Q: What does MACE-MPA-0 (machine-learned potential) give for monoclinic ordered Ta₀.₅Nb₁.₅O₅ (Pm)?
A: The unit cell volume is 204.1 Å³ and the number of atoms in the cell is 14.

Q: What does DFT-LDA give for monoclinic BiInSb₂Te₆ (Cm)?
A: The unit cell volume (20 atoms) is 627.3 Å³.

Task: estimate the r²SCAN result for tetragonal ordered In₀.₂₅Ga₀.₂₅Al₀.₅Sb (I4̄2m).
Answer: unit cell volume 489.4 Å³ and number of atoms in the cell 16

Q: What does GGA-PBEsol give for orthorhombic BaSrNbZrO₆ (Pmmm)?
A: The unit cell volume (Z = 1) is 137.9 Å³ and the volume per atom is 13.79 Å³.

Q: What does MACE-MPA-0 (machine-learned potential) give for hexagonal BaAg₂Sn₃ (P6/mmm)?
A: The unit cell volume is 167.1 Å³, the number of formula units Z is 1 and the volume per atom is 27.85 Å³.

Q: What does GGA-PBEsol give for orthorhombic YTaN₂O (Pmc2₁)?
A: The unit cell volume (Z = 2) is 124.2 Å³.

Q: What does PET-OMat-S (machine-learned potential) give for tetragonal TiMnFe₂Ir₂Al₂ (I4̄)?
A: The unit cell volume (32 atoms) is 417.1 Å³.

Q: What does r²SCAN give for tetragonal V₂In (I4/mmm)?
A: The unit cell volume is 95.22 Å³ and the number of formula units Z is 2.

Q: What does r²SCAN give for hexagonal barium zinc tungstate (P6₃mc)?
A: The unit cell volume is 280.0 Å³ and the number of formula units Z is 2.

Task: estimate the vdW-DF3-opt2 result for Eu2ZnGe2OS6 (P-421m).
Answer: unit cell volume (Z = 2) 529.4 Å³ and volume per atom 22.06 Å³

Task: estimate the HSE result for monoclinic In₃Bi₃TeSe₅ (Cm).
Answer: unit cell volume 747.4 Å³, number of atoms in the cell 24 and volume per atom 31.14 Å³

Q: What does GFN1-xTB (tight binding) give for monoclinic Sn₂Ge₅C (Pm)?
A: The unit cell volume (16 atoms) is 366.1 Å³.

Q: What does GGA-PBEsol give for rhombohedral ordered In₀.₅Ga₀.₅As₀.₅Sb₀.₅ (R3m)?
A: The unit cell volume (hexagonal axes) is 340.3 Å³ and the number of atoms in the cell is 12.

Q: What does r²SCAN give for tetragonal Sc₂Ni₉Cu (P4/mmm)?
A: The unit cell volume (Z = 1) is 142.1 Å³.

Q: What does MACE-MPA-0 (machine-learned potential) give for trigonal SiNbN₂ (P3m1)?
A: The unit cell volume (Z = 1) is 45.29 Å³ and the volume per atom is 11.32 Å³.

Q: What does r²SCAN give for MgRhIn2 (Cmcm)?
A: The unit cell volume (Z = 4) is 320.8 Å³ and the volume per atom is 20.05 Å³.

Task: estimate the r²SCAN result for rock-salt scandium monocarbide.
Answer: unit cell volume 102.4 Å³, number of formula units Z 4 and volume per atom 12.80 Å³

Q: What does GGA-PBEsol give for orthorhombic ordered PbS₀.₇₅Se₀.₂₅ (Pmmm)?
A: The unit cell volume (8 atoms) is 211.1 Å³.

Task: estimate the MACE-MPA-0 (machine-learned potential) result for B3 aluminium phosphide.
Answer: unit cell volume (Z = 4) 165.4 Å³

Task: estimate the GGA-PBEsol result for trigonal GaAlN₂ (P3m1).
Answer: unit cell volume 131.0 Å³ and number of formula units Z 3

Q: What does HSE give for MgZnS2 (P3m1)?
A: The unit cell volume is 77.88 Å³, the number of atoms in the cell is 4 and the volume per atom is 19.47 Å³.

Task: estimate the HSE result for KNa2P (Pmmn).
Answer: unit cell volume 224.7 Å³ and number of formula units Z 2

Q: What does GGA-PBEsol give for hcp Pd (P63/mmc)?
A: The unit cell volume (2 atoms) is 29.24 Å³.

Task: estimate the GGA-PBEsol result for tetragonal PdAuSn₄ (P4/mmm).
Answer: unit cell volume (Z = 1) 141.3 Å³